compound, space group, case, functional, work function [eV]
orthorhombic Al3Zr2(111) slab, #43, "top layer Al, then Al and Zr", r2SCAN, 4.18